DFT results

PBEsol run on RbZnP (P4/nmm) finished: frequency of the lowest Γ-point optical mode (negative values denote imaginary frequencies) = 46.55 cm^-1